At the r2SCAN level, a random mixed crystal of Mg0.625Zn0.375GeP2 (I-42d) shows a heat of formation of -0.35 eV/atom.

At the r2SCAN + spin-orbit coupling level, holes in Ge3Si2O(PO4)6 (P-31c) (remark: The holes are so heavy that they may hop rather than move in bands, which the calculation assumes) shows a thermoelectric power at 300 K and a carrier density of 1e+18 cm⁻³ of 731 μV K⁻¹, a thermoelectric power at 300 K and a carrier density of 1e+19 cm⁻³ of 533 μV K⁻¹ and a thermoelectric power at 300 K and a carrier density of 1e+20 cm⁻³ of 335 μV K⁻¹.

According to r2SCAN, YbClF (P4/nmm) (calculated at 300 K) has a κL,a of 3.5 W/(m K), a κL,b of 3.5 W/(m K) and a κL along c of 1.5 W/(m K).

According to r2SCAN, CaY2Ru (P4/mmm) has a volume per atom of 28.6 Å³ per atom.

According to r2SCAN, Sn_Tl in Cu2TlInS4 (I-4) (1 out of 4) (remark: doubtful) has a total magnetic moment per cell of 0.472 μ_B and a maximum spin magnetic moment on a single atom of 0.073 μ_B.

According to r2SCAN+rVV10, La4GeAs2S (P2/m) has an occupied Ge 4p band center relative to the Fermi level of -0.88 eV, an occupation n_4s per As atom of 1.5, an occupied As 4s band center relative to the Fermi level of -9.91 eV, an occupation n_4p per As atom of 3.8, an occupied As 4p band center relative to the Fermi level of -1.97 eV and an occupation n_3p per S atom of 4.7.

At the HSE06+BSE level, CuAlSeS (Pm) shows a binding energy of the lowest Q = 0 exciton of 0.553 eV, a first bright exciton energy EX of 3.693 eV and a BSE refractive index at 589 nm of 2.362.

At the r2SCAN+U level, neptunium(V) oxide (P2/c) shows a magnetic moment of 0.57 μB/atom.

At the r2SCAN+rVV10 level, Rb2Tl2PbBr6 (C2/m) shows a lead electric field gradient (Vzz) of 0.43 ×10²¹ V/m² and an electric field gradient asymmetry η at the lead nucleus of 0.55.

According to r2SCAN+U+rVV10, Fe(CO3)(SO4) (P-1) has an occupation n_2p per O atom of 4.8 and a centroid of the occupied O 2p PDOS (E_VBM = 0) of -2.93 eV.

At the r2SCAN level, BaP3 (C2/m) shows an electron band mass of 0.49 m₀.

According to r2SCAN+rVV10, C2H8CaO6P2 (C2/c) has a Ca-projected mean phonon frequency of 212 cm⁻¹, a H-projected mean phonon frequency of 1593 cm⁻¹, a C-projected mean phonon frequency of 713 cm⁻¹, a P-projected mean phonon frequency of 603 cm⁻¹ and an O-projected mean phonon frequency of 483 cm⁻¹.

At the HSE06 level, N_Te in YCuTe2 (P3m1) (1b site (1/3, 2/3, 0.75)) shows a trap level Et − Ev (0/-1) of 0.02 eV and a trap depth Ec − Et (0/-1) of 1.10 eV.

At the r2SCAN level, a (101) slab of Hf2Cd (I4/mmm) (terminated by a half-occupied layer of Cd over Hf) shows a surface energy σ of 1.86 J/m².

At the r2SCAN+rVV10 level, K2ScUTe4 (P2/m) shows a maximum sphere-projected spin moment of 2.77 μ_B.

At the r2SCAN+rVV10 shifted to the HSE06 gap level, C24H32N10O10Zn (P-1) shows a n (λ = 589 nm, E at 22° to c) of 1.51, a n(589 nm) at 34° from the a axis of 1.85 and a 589 nm refractive index along an indicatrix axis inclined at 8° to b of 2.01.